BaMg5Sb4 (P-3m1); r2SCAN+rVV10; r.m.s. amplitude of thermal vibration of Ba along the c-axis at T = 298 K 0.105 Å; rms thermal displacement of Ba atoms normal to the c axis at 298 K 0.107 Å; r.m.s. amplitude of thermal vibration of Mg along the c-axis at T = 298 K 0.126 Å; rms thermal displacement of Mg atoms normal to the c axis at 298 K 0.130 Å; r.m.s. amplitude of thermal vibration of Sb along the c-axis at T = 298 K 0.101 Å; rms thermal displacement of Sb atoms normal to the c axis at 298 K 0.109 Å
trigonal barium iron iridium oxide (Ba3Fe2IrO9) (P-3m1); HSE06; largest magnitude of the magnetisation integrated over one Fe-centred atomic sphere 3.88 μB; largest magnitude of the magnetisation integrated over one Ir-centred atomic sphere 1.25 μB; largest magnitude of the magnetisation integrated over one O-centred atomic sphere 0.23 μB
monoclinic yttrium indium sulfide (Y4InS2) (P21/m), substitutional tin impurity at the indium site (Sn_In), 1/4 substitution; r2SCAN+SOC; average DOS within approximately ±0.4 eV of the Fermi level 0.590 states/eV per atom
monoclinic Na2TeO3 (P21/c); r2SCAN+rVV10; mass density 4.37 g/cm3; ΔE vs. competing phases -55 meV per atom; energy of cohesion 3.89 eV per atom